Calculations on the strontium gallium selenide SrGa₄Se₇ (C2/c) with vdW-DF2 yield a unit cell volume (48 atoms) of 1498 Å³ and a volume per atom of 31.21 Å³.

With GGA-PBEsol, we obtain for argyrodite Li₆PO₅Cl a unit cell volume (Z = 4) of 554.2 Å³ and a volume per atom of 10.66 Å³.

Calculations on the silver gold germanide Ag₄Au₃Ge (Immm) with r²SCAN yield a unit cell volume (16 atoms) of 281.3 Å³.

With r²SCAN, we obtain for Ba2NbF8 (Cm) a unit cell volume (22 atoms) of 339.2 Å³ and a volume per atom of 15.42 Å³.

With MACE-MPA-0 (machine-learned potential), we obtain for the strontium zirconium oxide SrZrO₃ (P6₃/mmc) a unit cell volume of 459.9 Å³ and a number of atoms in the cell of 30.

Calculations on NiTi2 (Fm-3m) with GGA-PBE yield a unit cell volume of 199.8 Å³, a number of formula units Z of 4 and a volume per atom of 16.65 Å³.

With GGA-PBE, we obtain for BS (R3̄m) a unit cell volume (hexagonal axes, Z = 6) of 198.0 Å³.

With MACE-MPA-0 (machine-learned potential), we obtain for Au₂MnSiSe₄ (I4̄2m) a unit cell volume (16 atoms) of 397.3 Å³.

With GGA-PBEsol, we obtain for V2Co2Zn (P4/mbm) a unit cell volume (10 atoms) of 119.8 Å³.

Calculations on Zr5In3 (P63/mcm) with r²SCAN yield a unit cell volume (16 atoms) of 368.6 Å³ and a volume per atom of 23.04 Å³.

With rev-vdW-DF2, we obtain for GeBi₂Se₂Te₂ (R3m) a unit cell volume (hexagonal axes) of 628.1 Å³ and a number of formula units Z of 3.

With Stillinger-Weber (force field), we obtain for ordered Hg₀.₅Zn₀.₅Se (P6₃mc) a unit cell volume (8 atoms) of 202.2 Å³ and a volume per atom of 25.27 Å³.

Calculations on the magnesium scandium oxide MgSc₃O (Cmmm) with r²SCAN yield a unit cell volume of 366.8 Å³, a number of atoms in the cell of 20 and a volume per atom of 18.34 Å³.

Calculations on the gadolinium boride GdB₄ (P4/mbm) with GGA-PBE yield a unit cell volume of 206.2 Å³ and a number of formula units Z of 4.

With r²SCAN, we obtain for LuBi₂O₄Cl (P4/mmm) a unit cell volume (8 atoms) of 131.3 Å³ and a volume per atom of 16.41 Å³.

With SevenNet-l3i5 (machine-learned potential), we obtain for the tantalum vanadium boride TaV₃B₄ (Pm) a unit cell volume (8 atoms) of 77.77 Å³.

With r2SCAN+rVV10, we obtain for C4H10BN3 (P21/c) a unit cell volume of 606.2 Å³, a number of formula units Z of 4 and a volume per atom of 8.420 Å³.

With r²SCAN, we obtain for LaTaOF₆ (P2₁) a unit cell volume (18 atoms) of 297.9 Å³ and a volume per atom of 16.55 Å³.

With r²SCAN, we obtain for the potassium platinum cadmium boride KPt₄CdB₂ (I4̄2m) a unit cell volume (Z = 2) of 319.0 Å³.

With HSEsol, we obtain for CaAg2Sn3 (P6/mmm) a unit cell volume of 149.5 Å³, a number of atoms in the cell of 6 and a volume per atom of 24.92 Å³.

Calculations on the Y-Co-Al compound Y₃CoAl₃ (C2/m) with r²SCAN yield a unit cell volume (Z = 4) of 621.6 Å³.

Calculations on CuAgHgI4 (I-4) with GGA-PBEsol yield a unit cell volume (14 atoms) of 472.5 Å³.

With PET-OMat-S (machine-learned potential), we obtain for Pd₄Se₇S (R3) a unit cell volume (hexagonal axes) of 729.9 Å³ and a number of formula units Z of 3.

With r²SCAN, we obtain for the tantalum boride Ta₃B (P4/mbm) a unit cell volume of 944.0 Å³, a number of formula units Z of 16 and a volume per atom of 14.75 Å³.

Calculations on LuLiSSe (R3̄m) with r2SCAN+D4 yield a unit cell volume (hexagonal axes, 24 atoms) of 505.4 Å³ and a volume per atom of 21.06 Å³.

Calculations on CdZn3S2Se2 (R3m) with MACE-MPA-0+D3(BJ) (machine-learned potential) yield a unit cell volume (hexagonal axes) of 538.2 Å³ and a number of formula units Z of 3.

With r²SCAN, we obtain for ordered Si₀.₅Ge₀.₅ (C2/m) a unit cell volume (24 atoms) of 511.8 Å³.

With LDA, we obtain for YSi2 (P6/mmm) a unit cell volume (3 atoms) of 54.40 Å³ and a volume per atom of 18.13 Å³.

With WC, we obtain for the magnesium cadmium mercury selenide Mg₂CdHgSe₄ (I4̄) a unit cell volume (16 atoms) of 442.0 Å³ and a volume per atom of 27.63 Å³.

Calculations on ordered Ta₂Al₀.₅Ga₀.₅ (Cmmm) with r²SCAN yield a unit cell volume of 206.0 Å³ and a number of atoms in the cell of 12.

With r2SCAN+rVV10, we obtain for RuNi3Si4 (R3) a unit cell volume (hexagonal axes) of 274.9 Å³ and a number of formula units Z of 3.

Calculations on Rb₂Au₂I₃Cl₃ (P1) with PET-OMat-S+D3(BJ) (machine-learned potential) yield a unit cell volume of 347.5 Å³ and a number of formula units Z of 1.